Computed values

According to r2SCAN meta-GGA, GaMnLa3S7 in P6_3, No. 173 (at 300 K) has a κL along a in a single 100 nm grain of 1.0 W/(m·K), a lattice thermal conductivity along the b axis within a single 100 nm grain of 1.0 W/(m·K) and an intragrain lattice thermal conductivity along c for a grain size of 100 nm of 1.6 W/(m·K).